crystal  symmetry  system  theory  remark  extinction coefficient at 589 nm
pyrite-type palladium disulfide  -  under 4 GPa  r²SCAN  doubtful: two programs disagree under PBEsol  0.881
Li4CdN2  C2/m  +2.4% biaxial strain in the (0001) plane  HSE  doubtful  0.000